Simulation summary

According to DFT-r2SCAN, Ag2AuGa [Pnma] has a states at the Fermi level per eV per atom of its element (Ag 4d) of 0.039, a states at the Fermi level per eV per atom of its element (Au 5d) of 0.059, a states at the Fermi level per eV per atom of its element (Ga 4s) of 0.077 and a states at the Fermi level per eV per atom of its element (Ga 4p) of 0.39. According to DFT-r2SCAN, NbSV2 [Cmcm] has a states at the Fermi level per eV per atom of its element (Nb 4d) of 0.76, a states at the Fermi level per eV per atom of its element (V 3d) of 1.24 and a states at the Fermi level per eV per atom of its element (S 3p) of 0.058. At the DFT-r2SCAN level, Au4Ga4Sr [P4_2/nmc] shows a states at the Fermi level per eV per atom of its element (Sr 4d) of 0.43, a states at the Fermi level per eV per atom of its element (Au 5d) of 0.090, a states at the Fermi level per eV per atom of its element (Ga 4s) of 0.089 and a states at the Fermi level per eV per atom of its element (Ga 4p) of 0.42. At the DFT-r2SCAN level, ScSn2YZn2 [P6_3/mmc] shows a states at the Fermi level per eV per atom of its element (Y 4d) of 0.34, a states at the Fermi level per eV per atom of its element (Sc 3d) of 0.30, a states at the Fermi level per eV per atom of its element (Zn 3d) of 0.005, a states at the Fermi level per eV per atom of its element (Sn 5s) of 0.005 and a states at the Fermi level per eV per atom of its element (Sn 5p) of 0.086. According to DFT-r2SCAN, TaFe6P4 [P-6m2] has a states at the Fermi level per eV per atom of its element (Ta 5d) of 0.60, a states at the Fermi level per eV per atom of its element (Fe 3d) of 0.75 and a states at the Fermi level per eV per atom of its element (P 3p) of 0.13. According to DFT-r2SCAN, Al6TaW [P4/mmm] has a states at the Fermi level per eV per atom of its element (Ta 5d) of 0.45, a states at the Fermi level per eV per atom of its element (W 5d) of 1.25 and a states at the Fermi level per eV per atom of its element (Al 3p) of 0.13. According to DFT-r2SCAN, Ba3PdSr [Pm-3m] has a states at the Fermi level per eV per atom of its element (Ba 5d) of 0.72, a states at the Fermi level per eV per atom of its element (Sr 4d) of 0.81 and a states at the Fermi level per eV per atom of its element (Pd 4d) of 0.035. According to DFT-r2SCAN, Ni3RuIr3 [P63/m] has a states at the Fermi level per eV per atom of its element (Ni 3d) of 1.25, a states at the Fermi level per eV per atom of its element (Ru 4d) of 1.05 and a states at the Fermi level per eV per atom of its element (Ir 5d) of 1.00. At the DFT-r2SCAN level, ScCoRhGa [F-43m] shows a states at the Fermi level per eV per atom of its element (Sc 3d) of 0.22, a states at the Fermi level per eV per atom of its element (Co 3d) of 0.25, a states at the Fermi level per eV per atom of its element (Rh 4d) of 0.19, a states at the Fermi level per eV per atom of its element (Ga 4s) of 0.010 and a states at the Fermi level per eV per atom of its element (Ga 4p) of 0.21. According to DFT-r2SCAN, V2CrAs4 [C2/m] has a states at the Fermi level per eV per atom of its element (V 3d) of 0.81, a states at the Fermi level per eV per atom of its element (Cr 3d) of 0.48, a states at the Fermi level per eV per atom of its element (As 4s) of 0.020 and a states at the Fermi level per eV per atom of its element (As 4p) of 0.17. According to DFT-r2SCAN, NbTaTiW [F-43m] has a states at the Fermi level per eV per atom of its element (Ti 3d) of 1.30, a states at the Fermi level per eV per atom of its element (Ta 5d) of 0.84, a states at the Fermi level per eV per atom of its element (Nb 4d) of 0.86 and a states at the Fermi level per eV per atom of its element (W 5d) of 0.61. At the DFT-r2SCAN level, IrLa2Ru3 [R-3m] shows a states at the Fermi level per eV per atom of its element (La 5d) of 0.25, a states at the Fermi level per eV per atom of its element (La 4f) of 0.065, a states at the Fermi level per eV per atom of its element (Ru 4d) of 1.28 and a states at the Fermi level per eV per atom of its element (Ir 5d) of 1.00. At the DFT-r2SCAN level, MnSi2Zr2 [P4/mbm] shows a states at the Fermi level per eV per atom of its element (Zr 4d) of 0.74, a states at the Fermi level per eV per atom of its element (Mn 3d) of 0.83 and a states at the Fermi level per eV per atom of its element (Si 3p) of 0.089. According to DFT-r2SCAN, Ga2HfNi4Zr [P-6m2] has a states at the Fermi level per eV per atom of its element (Hf 5d) of 0.69, a states at the Fermi level per eV per atom of its element (Zr 4d) of 0.79, a states at the Fermi level per eV per atom of its element (Ni 3d) of 0.39, a states at the Fermi level per eV per atom of its element (Ga 4s) of 0.022 and a states at the Fermi level per eV per atom of its element (Ga 4p) of 0.56. According to DFT-r2SCAN, AuPSr5 [P2_1/m] has a states at the Fermi level per eV per atom of its element (Sr 4d) of 0.42, a states at the Fermi level per eV per atom of its element (Au 5d) of 0.017 and a states at the Fermi level per eV per atom of its element (P 3p) of 0.078. According to r2SCAN+rVV10, K2Zn3SnAs4 [Cm] has a states at the Fermi level per eV per atom of its element (Zn 3d) of 0.001, a states at the Fermi level per eV per atom of its element (Sn 5s) of 0.006, a states at the Fermi level per eV per atom of its element (Sn 5p) of 0.002, a states at the Fermi level per eV per atom of its element (As 4s) of 0.001 and a states at the Fermi level per eV per atom of its element (As 4p) of 0.024. According to DFT-r2SCAN, BaCaPt8B2 [P6/mmm] has a states at the Fermi level per eV per atom of its element (Ba 5d) of 0.11, a states at the Fermi level per eV per atom of its element (Ca 3d) of 0.060, a states at the Fermi level per eV per atom of its element (Pt 5d) of 0.50 and a states at the Fermi level per eV per atom of its element (B 2p) of 0.16. According to DFT-r2SCAN, Ba2ScPt4Ga3 [P-4m2] has a states at the Fermi level per eV per atom of its element (Ba 5d) of 0.56, a states at the Fermi level per eV per atom of its element (Sc 3d) of 0.77, a states at the Fermi level per eV per atom of its element (Pt 5d) of 0.30, a states at the Fermi level per eV per atom of its element (Ga 4s) of 0.069 and a states at the Fermi level per eV per atom of its element (Ga 4p) of 0.56. According to DFT-r2SCAN, V5Mo2Rh [I4/mmm] has a states at the Fermi level per eV per atom of its element (V 3d) of 0.54, a states at the Fermi level per eV per atom of its element (Mo 4d) of 0.34 and a states at the Fermi level per eV per atom of its element (Rh 4d) of 0.34. According to DFT-r2SCAN, MnPa2S4Se [C2/m] has a states at the Fermi level per eV per atom of its element (Mn 3d) of 0.062, a states at the Fermi level per eV per atom of its element (Pa 6d) of 0.064, a states at the Fermi level per eV per atom of its element (Pa 5f) of 0.25, a states at the Fermi level per eV per atom of its element (Se 4p) of 0.004 and a states at the Fermi level per eV per atom of its element (S 3p) of 0.008. At the DFT-r2SCAN level, BSe2Zr3 [Fddd] shows a states at the Fermi level per eV per atom of its element (Zr 4d) of 0.46, a states at the Fermi level per eV per atom of its element (B 2p) of 0.037 and a states at the Fermi level per eV per atom of its element (Se 4p) of 0.037. At the DFT-r2SCAN level, Ga2La2Ni [C2/m] shows a states at the Fermi level per eV per atom of its element (La 5d) of 0.81, a states at the Fermi level per eV per atom of its element (La 4f) of 0.097, a states at the Fermi level per eV per atom of its element (Ni 3d) of 0.48, a states at the Fermi level per eV per atom of its element (Ga 4s) of 0.037 and a states at the Fermi level per eV per atom of its element (Ga 4p) of 0.60. At the DFT-r2SCAN level, Mg5Zr3 [P4/mmm] shows a states at the Fermi level per eV per atom of its element (Zr 4d) of 0.73. According to DFT-r2SCAN, ErMo6Se8 [R-3] has a states at the Fermi level per eV per atom of its element (Er 5d) of 0.19, a states at the Fermi level per eV per atom of its element (Mo 4d) of 0.81 and a states at the Fermi level per eV per atom of its element (Se 4p) of 0.26. According to DFT-r2SCAN, CaLa2Rh4Sn3 [P-4m2] has a states at the Fermi level per eV per atom of its element (Ca 3d) of 0.38, a states at the Fermi level per eV per atom of its element (La 5d) of 0.86, a states at the Fermi level per eV per atom of its element (La 4f) of 0.088, a states at the Fermi level per eV per atom of its element (Rh 4d) of 0.51, a states at the Fermi level per eV per atom of its element (Sn 5s) of 0.039 and a states at the Fermi level per eV per atom of its element (Sn 5p) of 0.53. According to DFT-r2SCAN, Au2BiCa3 [P-3m1] has a states at the Fermi level per eV per atom of its element (Ca 3d) of 0.24, a states at the Fermi level per eV per atom of its element (Au 5d) of 0.025, a states at the Fermi level per eV per atom of its element (Bi 6s) of 0.010 and a states at the Fermi level per eV per atom of its element (Bi 6p) of 0.11. At the DFT-r2SCAN level, La2Ir4GaP3 [P-4m2] shows a states at the Fermi level per eV per atom of its element (La 5d) of 0.76, a states at the Fermi level per eV per atom of its element (La 4f) of 0.11, a states at the Fermi level per eV per atom of its element (Ir 5d) of 0.44, a states at the Fermi level per eV per atom of its element (Ga 4s) of 0.092, a states at the Fermi level per eV per atom of its element (Ga 4p) of 0.54 and a states at the Fermi level per eV per atom of its element (P 3p) of 0.26. At the DFT-r2SCAN level, La2AuGe3 [C2/m] shows a states at the Fermi level per eV per atom of its element (La 5d) of 0.95, a states at the Fermi level per eV per atom of its element (La 4f) of 0.086, a states at the Fermi level per eV per atom of its element (Au 5d) of 0.10, a states at the Fermi level per eV per atom of its element (Ge 4s) of 0.018 and a states at the Fermi level per eV per atom of its element (Ge 4p) of 0.14. According to DFT-r2SCAN, AsCTa3 [Cmcm] has a states at the Fermi level per eV per atom of its element (Ta 5d) of 0.53, a states at the Fermi level per eV per atom of its element (C 2p) of 0.086, a states at the Fermi level per eV per atom of its element (As 4s) of 0.022 and a states at the Fermi level per eV per atom of its element (As 4p) of 0.11. According to DFT-r2SCAN, Cu2GeSiY2 [P-6m2] has a states at the Fermi level per eV per atom of its element (Y 4d) of 0.69, a states at the Fermi level per eV per atom of its element (Cu 3d) of 0.068, a states at the Fermi level per eV per atom of its element (Ge 4s) of 0.004, a states at the Fermi level per eV per atom of its element (Ge 4p) of 0.15 and a states at the Fermi level per eV per atom of its element (Si 3p) of 0.13. At the DFT-r2SCAN level, AlCuIrMg [F-43m] shows a states at the Fermi level per eV per atom of its element (Ir 5d) of 0.48, a states at the Fermi level per eV per atom of its element (Cu 3d) of 0.099 and a states at the Fermi level per eV per atom of its element (Al 3p) of 0.38. At the DFT-r2SCAN level, CaLa2Cu [P4/mmm] shows a states at the Fermi level per eV per atom of its element (Ca 3d) of 0.52, a states at the Fermi level per eV per atom of its element (La 5d) of 1.04, a states at the Fermi level per eV per atom of its element (La 4f) of 0.098 and a states at the Fermi level per eV per atom of its element (Cu 3d) of 0.17.